Q: What does DFT-r2SCAN give for LaPdAuSn2 (P21/m)?
A: The N(E$_F$) is 0.44 per eV per atom.

Q: What does DFT-r2SCAN give for Sr$_2$Pt$_5$Zn$_5$ (Pmmm)?
A: The N(E$_F$) is 0.31 per eV per atom.

Q: What does DFT-r2SCAN give for La2Ag (P4/mmm)?
A: The N(E$_F$) is 1.16 per eV per atom.

Task: estimate the DFT-r2SCAN result for LaGaSn$_2$ (P4/mmm).
Answer: N(E$_F$) 0.36 per eV per atom

Task: estimate the DFT-r2SCAN result for Ca7Ni4Si13 (P4/m).
Answer: N(E$_F$) 0.35 per eV per atom

Task: estimate the DFT-r2SCAN result for Ba3Ir4Zn2 (C2/m).
Answer: N(E$_F$) 0.60 per eV per atom

Q: What does DFT-r2SCAN give for Hf$_3$Fe$_2$In (P4/mmm)?
A: The N(E$_F$) is 0.57 per eV per atom.

Q: What does DFT-r2SCAN give for BaNiPtGe$_2$ (I$\bar{4}$m2)?
A: The N(E$_F$) is 0.57 per eV per atom.